YCo4Sn4Ge2 (#121) by r²SCAN => principal component of the electric field gradient at the tin site -23.3 ×10²¹ V/m², ηQ(Sn) 0.36, principal component of the electric field gradient at the germanium site 16.2 ×10²¹ V/m², ηQ(Ge) 0.21, absolute value of the nuclear quadrupole coupling constant of germanium 76.7 MHz, highest NQR transition frequency for Ge 12.7 MHz
La8As3Te4Se (#166) by r2SCAN+rVV10 => occupied Se 4p band center relative to the Fermi level -4.37 eV
ZrGeSi (#63) by r²SCAN => bulk modulus B 124 GPa
high-temperature La2WO6 by r²SCAN (remark: without LO-TO splitting) => maximum zone-center phonon frequency (no LO-TO splitting) 887 cm^-1
Cd2Os(CN)6 (#162), at 300 K by r²SCAN => phonon frequency at which cumulative κ_lat reaches 50% of the total 35 cm^-1, phonon frequency at which cumulative κ_lat reaches 90% of the total 89 cm^-1
Ni2RuIr2 (#71) by r²SCAN => real part of the dielectric function at 633 nm -28, absorptive part ε2 of the complex permittivity for 633 nm light 39
BaCuGe (#62) by r²SCAN => unscreened Drude plasma energy 2.34 eV, lowest principal unscreened plasma frequency 0.99 eV, lowest plasmon frequency 10.63 eV, solar absorptance of an opaque sample 55 %, luminous transmittance of a 10 nm thick film 37 %, bandwidth of hyperbolic dispersion 0.15 eV
ordered GeS1.5Te0.5 (#156) by rVV10 => formation enthalpy -0.20 eV/atom
Sr2In2Ge3 (#12) by r²SCAN => elastic tensor component C46 -3.6 GPa
Sr2Au2Sb (#12) by r2SCAN+rVV10 => computed bandgap energy 0.00 eV
AgCuCdSiS4 (#82) by perturbation theory (r2SCAN) => AMSET input high-frequency relative permittivity 6.4
La3Mn2C6 (#176) by r²SCAN => net magnetic moment μ 0.00 μ_B/atom
Ce3In (#221) by r²SCAN => density of states at the Fermi energy 1.91 per eV per atom
VFeNi6 (#123) by r²SCAN => bulk modulus B 226 GPa
MgHfPt2 (#225) by r²SCAN => real part of the dielectric function at 633 nm -8.0, absorptive part ε2 of the complex permittivity for 633 nm light 4.2
CrGa4 (#229) by HSE06 with spin–orbit coupling => intrinsic Seebeck coefficient at 300 K 22 μV K⁻¹, intrinsic Seebeck coefficient at 600 K 28 μV K⁻¹, intrinsic Seebeck coefficient at 900 K 23 μV K⁻¹